DFT results

With r2SCAN meta-GGA, we obtain for HfTa$_{3}$Al$_{2}$C$_{2}$ [P3m1] an elastic constant C33 of 330.8 GPa, an elastic constant C44 of 152.5 GPa, a Poisson's ratio (Hill average) of 0.223, a longitudinal speed of sound in a polycrystal of 5.708 km/s, a transverse speed of sound in a polycrystal of 3.410 km/s and an elastic Debye temperature of 458.3 K. Calculations on ordered Cd$_{0.5}$Zn$_{0.5}$S [R3m] with DFT (PBEsol) yield an elastic constant C33 of 123.2 GPa, an elastic constant C44 of 20.61 GPa, a Poisson's ratio (Hill average) of 0.344, a longitudinal speed of sound in a polycrystal of 4.668 km/s, a transverse speed of sound in a polycrystal of 2.278 km/s and an elastic Debye temperature of 272.3 K.